Computed values

HSE06 with spin–orbit coupling gives electron carriers in Ca$_{2}$CO$_{3}$F$_{2}$ (Pbcn, orthorhombic) a Seebeck coefficient at 900 K (doping 1e+18 per cm³) of -809 μV/K, a Seebeck coefficient at 900 K (doping 1e+19 per cm³) of -610 μV/K, a Seebeck coefficient at 900 K (doping 1e+20 per cm³) of -412 μV/K and a Seebeck coefficient at 900 K (doping 1e+21 per cm³) of -210 μV/K. HSE06 with spin–orbit coupling gives holes in the valence band of Al$_{2}$Ba$_{3}$P$_{4}$ (C2/c, monoclinic) a Seebeck coefficient at 900 K (doping 1e+18 per cm³) of 667 μV/K, a Seebeck coefficient at 900 K (doping 1e+19 per cm³) of 469 μV/K, a Seebeck coefficient at 900 K (doping 1e+20 per cm³) of 277 μV/K and a Seebeck coefficient at 900 K (doping 1e+21 per cm³) of 120 μV/K. HSE06 with spin–orbit coupling gives electron carriers in HgAsP (P3m1, trigonal) a Seebeck coefficient at 900 K (doping 1e+18 per cm³) of -204 μV/K, a Seebeck coefficient at 900 K (doping 1e+19 per cm³) of -341 μV/K, a Seebeck coefficient at 900 K (doping 1e+20 per cm³) of -195 μV/K and a Seebeck coefficient at 900 K (doping 1e+21 per cm³) of -86 μV/K. HSE06 with spin–orbit coupling predicts that holes in YAsTe (Pnma) has a Seebeck coefficient at 900 K (doping 1e+18 per cm³) of -42 μV/K, a Seebeck coefficient at 900 K (doping 1e+19 per cm³) of -41 μV/K and a Seebeck coefficient at 900 K (doping 1e+20 per cm³) of -36 μV/K. HSE06 with spin–orbit coupling gives electron carriers in BaSi$_{6}$N$_{8}$ (Imm2, orthorhombic) a Seebeck coefficient at 900 K (doping 1e+18 per cm³) of -701 μV/K, a Seebeck coefficient at 900 K (doping 1e+19 per cm³) of -503 μV/K, a Seebeck coefficient at 900 K (doping 1e+20 per cm³) of -306 μV/K and a Seebeck coefficient at 900 K (doping 1e+21 per cm³) of -120 μV/K. r²SCAN with spin–orbit coupling predicts that holes in Hg3ZnS4 (P-43m) (remark: The undoped crystal's own electrons and holes change the coefficient by 10 μV/K or more up to 10¹⁹ per cm³ at 600 K and up to 10¹⁹ at 900 K, and the second set's often at heavier doping and lower temperature too. Those values, of which some even have their sign reversed, hang on the gap, and on giving electrons and holes the same relaxation time. r2SCAN usually makes a gap too narrow. HSE06 gives these bands a gap of 1.04 eV) has a Seebeck coefficient at 900 K (doping 1e+18 per cm³) of -125 μV/K, a Seebeck coefficient at 900 K (doping 1e+19 per cm³) of 248 μV/K, a Seebeck coefficient at 900 K (doping 1e+20 per cm³) of 345 μV/K and a Seebeck coefficient at 900 K (doping 1e+21 per cm³) of 164 μV/K. r²SCAN with spin–orbit coupling predicts that electron carriers in TiCaTeO$_{6}$ (P312, trigonal) has a Seebeck coefficient at 900 K (doping 1e+18 per cm³) of -660 μV/K, a Seebeck coefficient at 900 K (doping 1e+19 per cm³) of -462 μV/K, a Seebeck coefficient at 900 K (doping 1e+20 per cm³) of -268 μV/K and a Seebeck coefficient at 900 K (doping 1e+21 per cm³) of -98 μV/K. r²SCAN with spin–orbit coupling gives electron carriers in Ba$_{3}$P$_{14}$ (P2$_{1}$/c, monoclinic) a Seebeck coefficient at 900 K (doping 1e+18 per cm³) of -734 μV/K, a Seebeck coefficient at 900 K (doping 1e+19 per cm³) of -535 μV/K, a Seebeck coefficient at 900 K (doping 1e+20 per cm³) of -338 μV/K and a Seebeck coefficient at 900 K (doping 1e+21 per cm³) of -148 μV/K.